Calculated properties

We ran DFT (PBE) on Al2Mo (Cmmm, No. 65) and found that its cell volume V (12 atoms) is 183.8 Å³.

When NaAuTe (F-43m) is calculated with AM05, the unit cell volume (Z = 4) is 311.0 Å³.

We ran MACE-MPA-0 (a learned potential that was trained on PBE), at its own relaxed structure and not DFT's on cotunnite (PbCl2) (Pnma) and found that its volume of the unit cell is 335.2 Å³ and its number of formula units Z is 4.

When K3Rb3OS2 (Fmm2, No. 42) is calculated with r2SCAN+D3(BJ)-ATM, the volume of the unit cell (36 atoms) is 1016 Å³ and the volume per atom is 28.22 Å³.

When Cu6Co (R-3m, No. 166) is calculated with MACE-MPA-0 (machine-learned potential), the conventional cell volume (hexagonal axes) is 248.8 Å³ and the number of atoms in the cell is 21.

We ran GAM on Rb3TeO3F3 (R3, No. 146) and found that its volume of the unit cell (hexagonal axes) is 592.9 Å³ and its number of formula units Z is 3.

We ran r2SCAN+U on TmMnO3 (P63cm) and found that its cell volume V is 359.7 Å³, its number of atoms in the cell is 30 and its volume per atom is 11.99 Å³.

When BaPtC4N4 (P4/mmm, No. 123) is calculated with DFT (r2SCAN), the conventional cell volume is 214.0 Å³ and the number of atoms in the cell is 10.

We ran DFT (r2SCAN) on IrCa2O4 (Cmmm, No. 65) and found that its unit cell volume (Z = 2) is 200.2 Å³ and its volume per atom is 14.30 Å³.

When delafossite CuScO2 (R-3m) is calculated with hybrid DFT (HSE06), the unit cell volume (hexagonal axes) is 153.4 Å³ and the number of formula units Z is 3.

We ran hybrid DFT (HSE06) on Al4NiAg2 (R-3m, No. 166) and found that its volume of the unit cell (hexagonal axes) is 334.5 Å³ and its number of atoms in the cell is 21.

We ran DFT (r2SCAN) on β-quartz SiO2 and found that its volume of the conventional unit cell is 123.0 Å³, its number of atoms in the cell is 9 and its volume per atom is 13.67 Å³.

We ran DFT (PBEsol) on 3C-SiC (F-43m) and found that its cell volume V (8 atoms) is 82.66 Å³ and its volume per atom is 10.33 Å³.

We ran hybrid DFT (HSE06) on V3SnPb2CaTlO12 (P-1, No. 2) and found that its conventional cell volume is 686.4 Å³ and its number of formula units Z is 2.

We ran DFT (PBEsol) on Bi2In2Ba3Sb2 (Cm, No. 8) and found that its cell volume V is 652.1 Å³ and its number of atoms in the cell is 18.

We ran DFT (r2SCAN) on ZnBaAs2O5 (C2/c, No. 15) and found that its volume of the conventional unit cell (36 atoms) is 619.6 Å³ and its volume per atom is 17.21 Å³.

We ran DFT (r2SCAN) on InPd4Au (Cmmm, No. 65) and found that its conventional cell volume (12 atoms) is 192.8 Å³ and its volume per atom is 16.07 Å³.

When V2DyGdO8 (I-4m2, No. 119) is calculated with DFT (r2SCAN), the unit cell volume is 324.8 Å³ and the number of formula units Z is 2.

We ran r2SCAN+rVV10 on Co3MnB2 (Fmm2, No. 42) and found that its unit-cell volume is 211.3 Å³, its number of formula units Z is 4 and its volume per atom is 8.804 Å³.

When PdLu2O4 (Cmce, No. 64) is calculated with DFT (r2SCAN), the unit cell volume is 351.4 Å³ and the number of formula units Z is 4.

When V3Ir5 (Amm2) is calculated with DFT (r2SCAN), the cell volume (16 atoms) is 219.5 Å³.

We ran DFT (PBEsol) on BaCaMg4As4 (Cmmm) and found that its volume of the conventional unit cell is 478.6 Å³, its number of atoms in the cell is 20 and its volume per atom is 23.93 Å³.

We ran DFT (r2SCAN) on Al2Ga3P2Sb3 (I-4m2, No. 119) and found that its cell volume is 506.6 Å³, its number of formula units Z is 2 and its volume per atom is 25.33 Å³.

We ran DFT (PBEsol) on HgCaGeSb2 (P-6m2, No. 187) and found that its unit cell volume is 297.9 Å³ and its number of formula units Z is 2.

We ran DFT (r2SCAN) on HfTi2O6 (C2/m) and found that its unit cell volume is 443.5 Å³ and its number of formula units Z is 4.

When ReCaF6 (R-3, No. 148) is calculated with DFT (r2SCAN), the volume of the unit cell (hexagonal axes, Z = 3) is 444.2 Å³ and the volume per atom is 18.51 Å³.

When cubic ZrSrO3 is calculated with DFT-LDA, the cell volume V (5 atoms) is 69.07 Å³.

When AlNaCs2I6 (P-3m1, No. 164) is calculated with DFT (PBEsol), the unit-cell volume is 422.2 Å³ and the number of formula units Z is 1.

We ran r2SCAN+rVV10 on AlFeSb (P3m1, No. 156) and found that its cell volume (78 atoms) is 1622 Å³ and its volume per atom is 20.79 Å³.

We ran DFT (PBEsol) on Mn3Cu2Ag3 (Immm) and found that its unit cell volume (16 atoms) is 230.7 Å³.

We ran DFT (PBEsol) on MoTa2 (P4/nmm, No. 129) and found that its conventional cell volume (6 atoms) is 100.8 Å³.

When V5SiC2 (I4/mcm, No. 140) is calculated with DFT (PBEsol), the volume of the unit cell is 333.4 Å³ and the number of atoms in the cell is 32.